DFT results

We ran PBE on Co2Sc2Ti (I4/mmm, #139) and found that its formation energy is -0.30 eV per atom.

We ran r²SCAN+rVV10 on Br6CaCs2Sc (R3m, #160) and found that its calculated band gap is 0.60 eV.